Task: estimate the DFT (PBEsol) result for HfRuSi [Pnma].
Answer: atomic volume 15 Å³ per atom